Calculated properties

| Formula | Space group | Method | Modulus of rigidity [GPa] | Young's modulus [GPa] | Poisson's ratio | ρ$_{calc}$ [g cm⁻³] | Modulus of hydrostatic compression [GPa] | Universal elastic anisotropy (A$_U$) |
|---|---|---|---|---|---|---|---|---|
| BaSr$_6$Mg | Amm2 | DFT (r2SCAN) | 5.3 | 13.9 | 0.31 | 2.72 | 12.0 | 11 |